With DFT-r2SCAN, we obtain for CuPdO3 (Cmc21) an energy above hull of 80 meV/atom, a cohesive energy of 3.81 eV/atom, a states at Fermi level of 0.36 per eV per atom, an unenhanced Sommerfeld coefficient of 4.20 mJ/(mol K²) and a density of 6.95 g/cm³.
Calculations on Ni5SiTe2 (I4/mmm, #139) with r²SCAN+rVV10 yield an energy above hull of 0.0 meV/atom, a cohesive energy of 4.64 eV/atom, a states at Fermi level of 0.50 per eV per atom, an unenhanced Sommerfeld coefficient of 9.36 mJ/(mol K²), a density of 7.70 g/cm³ and a formation energy with spin-orbit coupling of -0.342 eV/atom.
With r²SCAN+rVV10, we obtain for Ca2Sn2AsP (P4mm, #99) an energy above hull of 2 meV/atom, a cohesive energy of 3.87 eV/atom, a states at Fermi level of 0.23 per eV per atom, an unenhanced Sommerfeld coefficient of 3.30 mJ/(mol K²), a density of 4.50 g/cm³ and a formation energy with spin-orbit coupling of -0.874 eV/atom.
With DFT-r2SCAN, we obtain for Sc3Pd2Au2 (C2/m, #12) an energy above hull of 93 meV/atom, a cohesive energy of 4.68 eV/atom, a states at Fermi level of 0.66 per eV per atom, an unenhanced Sommerfeld coefficient of 10.92 mJ/(mol K²), a density of 9.74 g/cm³ and a formation energy with spin-orbit coupling of -0.818 eV/atom.